| Formula | Space group | Functional | Result |
|---|---|---|---|
| CrNdOSe2 | C2/m, No. 12 | DFT-r2SCAN | maximum sphere-projected spin moment ms without 4f moments 2.93 μB |
| FePrSi2 | Cmcm, No. 63 | DFT-r2SCAN | maximum sphere-projected spin moment ms without 4f moments 2.25 μB |
| CuH4O12S2Tb2 | P2_1/c, No. 14 | r2SCAN+U | maximum sphere-projected spin moment ms without 4f moments 0.71 μB; mean spin splitting ⟨ΔEs⟩ of the filled bands (topmost 1 eV) 0.011 eV; splitting between spin-up and spin-down bands averaged over the bottom 1 eV of empty states 0.006 eV; stabilization energy of the best altermagnetic state over the best competing magnetic state 0.0 meV per magnetic atom |